Computed values

BiLiSr (space group No. 187) | r²SCAN | lowest zone-centre optic mode frequency (negative when imaginary): 76.29 cm^-1